Computed values

At the HSE06 hybrid DFT level, VPd2 (Immm) (-2% biaxial strain in the (010) plane) shows a density of states within about 0.2 eV of the Fermi energy of 0.583 states/eV per atom, an average band velocity magnitude at E<sub>F</sub> of 5.740 10⁵ m/s, a ΔE vs. the undeformed cell of 7.920 meV/atom and an average in-plane normal stress (+ tensile, − compressive) of -4.791 GPa.

At the HSE06 hybrid DFT level, TiV2Au (F-43m) shows a density of states within about 0.2 eV of the Fermi energy of 0.959 states/eV per atom and an average band velocity magnitude at E<sub>F</sub> of 2.762 10⁵ m/s.

According to GGA-PBEsol, MnTe (P42/mnm) (remark: not the ground state) has a density of states within about 0.2 eV of the Fermi energy of 0.520 states/eV per atom, a spin polarisation of the electronic states near the Fermi level of -56.61 % and a maximum spin magnetic moment on a single atom of 4.273 μ_B. In the lab, MnTe (NiAs type, P63/mmc) shows an ordered moment of 5 μB (for Mn).

According to SOGGA, VRe (Pm-3m) has a density of states within about 0.2 eV of the Fermi energy of 0.474 states/eV per atom, an average band velocity magnitude at E<sub>F</sub> of 5.180 10⁵ m/s and an energy per atom referenced to the Imma structure of -32.62 meV/atom.

According to DFT-LDA, TiCuB (P-3m1, no. 164) (-1.5% (0001) biaxial strain) (remark: doubtful: the average over energy may be far from the value at the Fermi level itself, and can even change the other way) has a density of states within about 0.2 eV of the Fermi energy of 0.521 states/eV per atom.

At the v2-sregTM level, Rh<sub>4</sub>Ni<sub>3</sub> (Cm, no. 8) shows a density of states within about 0.2 eV of the Fermi energy of 1.295 states/eV per atom, a spin polarisation of the electronic states near the Fermi level of -14.93 % and a maximum spin magnetic moment on a single atom of 0.736 μ_B.

At the HSE06 hybrid DFT level, SnCd<sub>4</sub>Se<sub>4</sub>Te (R3m, no. 160) shows a density of states within about 0.2 eV of the Fermi energy of 0.107 states/eV per atom.

At the WC level, Y4O3 (I4/mmm) shows a density of states within about 0.2 eV of the Fermi energy of 0.625 states/eV per atom.

At the SCAN level, LuRhAu<sub>2</sub> (P4/mmm, no. 123) shows a density of states within about 0.2 eV of the Fermi energy of 0.130 states/eV per atom.

According to DFT-LDA, O<sub>6</sub>RuSnSr<sub>2</sub> (P4/mmm, no. 123) has a density of states within about 0.2 eV of the Fermi energy of 0.425 states/eV per atom, a spin polarisation of the electronic states near the Fermi level of 4.32 % and a maximum spin magnetic moment on a single atom of 0.087 μ_B.

At the PBEsol+SOC level, L10 ZnPt (P4/mmm, no. 123) shows a density of states within about 0.2 eV of the Fermi energy of 0.226 states/eV per atom.

At the GGA-PBEsol level, NbRuIrMo (Pmmm) (on the lattice of NbRuIrCo) shows a density of states within about 0.2 eV of the Fermi energy of 0.895 states/eV per atom and an average band velocity magnitude at E<sub>F</sub> of 6.082 10⁵ m/s.

At the HSE06 hybrid DFT level, V<sub>5</sub>W<sub>4</sub>Ru (P4/mmm, no. 123) shows a density of states within about 0.2 eV of the Fermi energy of 0.451 states/eV per atom.

At the DFT-LDA level, BaAu<sub>2</sub>Ga<sub>2</sub> (I4/mmm, no. 139) (uniaxially strained by +1.5% along [001]) shows a density of states within about 0.2 eV of the Fermi energy of 0.566 states/eV per atom, a ΔE vs. the undeformed cell of 0.654 meV/atom and an applied uniaxial stress (σ > 0 for tension) of 0.611 GPa.

According to HSE06 hybrid DFT, YZrAs (P4/nmm, no. 129) has a density of states within about 0.2 eV of the Fermi energy of 0.695 states/eV per atom.

At the SOGGA level, AgCu<sub>2</sub>Sn<sub>4</sub>(10-11) surface (R-3m, no. 166) (3.7 Å thick) (remark: doubtful) shows a density of states within about 0.2 eV of the Fermi energy of 0.483 states/eV per atom.

According to r2SCAN meta-GGA, CaLa2CoBi (Imma) (+0.5% biaxial strain in the (001) plane) has a density of states within about 0.2 eV of the Fermi energy of 0.617 states/eV per atom, a ΔE vs. the undeformed cell of 0.463 meV/atom and an average in-plane normal stress (+ tensile, − compressive) of 0.498 GPa.

According to SOGGA, Al<sub>3</sub>NbW<sub>2</sub>Ag<sub>2</sub> (Pmm2, no. 25) (at p = 3 GPa) has a density of states within about 0.2 eV of the Fermi energy of 0.463 states/eV per atom.

At the r2SCAN meta-GGA level, V<sub>4</sub>ZnAlN<sub>2</sub> (P-6m2, no. 187) shows a density of states within about 0.2 eV of the Fermi energy of 0.609 states/eV per atom.

According to rev-vdW-DF2, SrScAg<sub>2</sub>Ga<sub>2</sub> (P-3m1, no. 164) has a density of states within about 0.2 eV of the Fermi energy of 0.527 states/eV per atom.

According to HSE06 hybrid DFT, TiW<sub>2</sub>NbO<sub>8</sub>(010) surface (Cmm2, no. 35) (10.3 Å thick) has a density of states within about 0.2 eV of the Fermi energy of 0.304 states/eV per atom.

At the DFT-LDA level, SrMgPt2Si2 (P-3m1) shows a density of states within about 0.2 eV of the Fermi energy of 0.370 states/eV per atom.

According to GGA-PBEsol, NbCu<sub>3</sub>Al (Cmcm, no. 63) (uniaxially strained by +1.5% along [001]) has a density of states within about 0.2 eV of the Fermi energy of 0.449 states/eV per atom, a ΔE vs. the undeformed cell of 0.883 meV/atom and an applied uniaxial stress (σ > 0 for tension) of 1.569 GPa.

According to PBEsol+SOC, ScNbMn<sub>2</sub> (P4/mmm, no. 123) has a density of states within about 0.2 eV of the Fermi energy of 1.063 states/eV per atom, a maximum spin magnetic moment on a single atom of 0.903 μ_B and a magnitude of the largest atomic orbital magnetic moment of 0.021 μ_B.